{"formula": "CsGeB₃O₇", "sg": "Pna2₁", "xc": "GGA-PBE", "conventional cell volume (Z = 4) [Å³]": 704.6}
{"formula": "CsRbPa2Se6", "sg": "Fm-3m", "xc": "r²SCAN", "unit cell volume [Å³]": 1336, "number of atoms in the cell": 40}
{"formula": "YCu₂Sn₂", "sg": "P4/nmm", "xc": "PET-OMat-S (machine-learned potential)", "unit-cell volume (10 atoms) [Å³]": 206.4, "volume per atom [Å³]": 20.64}
{"formula": "hcp Au", "xc": "vdW-DF-cx", "conventional cell volume [Å³]": 35.28, "number of atoms in the cell": 2}
{"formula": "Ag₃Au₃Sn₂", "sg": "Pm", "xc": "MACE-MPA-0 (machine-learned potential)", "volume of the unit cell [Å³]": 156.4, "number of formula units Z": 1}
{"formula": "Ga2AlAs3", "sg": "F222", "xc": "PET-MAD-S 1.6 (machine-learned potential)", "volume of the unit cell [Å³]": 446.3, "number of atoms in the cell": 24}
{"formula": "2H ε-GaSe", "xc": "HSE06+D3", "cell volume V (Z = 4) [Å³]": 188.6}
{"formula": "Ba₂Pt", "sg": "R3̄m", "xc": "r²SCAN", "unit cell volume (hexagonal axes, 9 atoms) [Å³]": 413.7}
{"formula": "CuMgF6", "sg": "P-1", "xc": "r²SCAN+rVV10", "volume of the unit cell (8 atoms) [Å³]": 87.36, "volume per atom [Å³]": 10.92}
{"formula": "AuPt2Zn", "sg": "P4/mmm", "xc": "optB88-vdW", "unit-cell volume (Z = 1) [Å³]": 63.56, "volume per atom [Å³]": 15.89}
{"formula": "La₃Th₂Si₃C", "sg": "P6₃/mcm", "xc": "r²SCAN", "cell volume V (18 atoms) [Å³]": 467.8}
{"formula": "ordered Cd₀.₈Zn₀.₂Te", "sg": "I4̄", "xc": "r²SCAN", "conventional cell volume (20 atoms) [Å³]": 674.6}
{"formula": "KNaNi2O4", "sg": "P-1", "xc": "r²SCAN+U", "unit cell volume [Å³]": 87.44, "number of formula units Z": 1}
{"formula": "CIN", "sg": "Pmmn", "xc": "LDA", "conventional cell volume [Å³]": 147.6, "number of formula units Z": 2}
{"formula": "NbTiSe₄", "sg": "Cmmm", "xc": "PET-MAD-S 1.6 (machine-learned potential)", "volume of the unit cell (Z = 2) [Å³]": 279.9}
{"formula": "Li₂ZnO₂", "sg": "I4̄", "xc": "HSE", "unit-cell volume [Å³]": 194.4, "number of atoms in the cell": 20}
{"formula": "Pb₅Bi₂O₈", "sg": "P1", "xc": "r²SCAN+rVV10", "unit cell volume [Å³]": 299.5, "number of formula units Z": 1, "volume per atom [Å³]": 19.97}
{"formula": "NaUN₂", "sg": "C2/c", "xc": "r²SCAN", "unit cell volume (Z = 8) [Å³]": 470.7}
{"formula": "VSiF₇", "sg": "C2/c", "xc": "r²SCAN+U+rVV10", "conventional cell volume (36 atoms) [Å³]": 434.2, "volume per atom [Å³]": 12.06}
{"formula": "Li₃Rh₄H₄", "sg": "P6̄m2", "xc": "r²SCAN", "unit cell volume [Å³]": 102.1, "number of atoms in the cell": 11}
{"formula": "Li₂WO₄-IV", "xc": "r²SCAN", "unit cell volume (Z = 4) [Å³]": 287.6}
{"formula": "TaMoNb₄W₁₀", "sg": "Amm2", "xc": "PET-OMat-S (machine-learned potential)", "unit cell volume (Z = 2) [Å³]": 534.6}
{"formula": "MgIrGe", "sg": "P4/nmm", "xc": "PET-OMat-S (machine-learned potential)", "cell volume (Z = 2) [Å³]": 105.4, "volume per atom [Å³]": 17.57}
{"formula": "ordered Mg₀.₅Zn₀.₅O", "sg": "R3̄m", "xc": "CHGNet 0.3.0+D3(BJ) (machine-learned potential)", "cell volume V (hexagonal axes, 12 atoms) [Å³]": 115.3}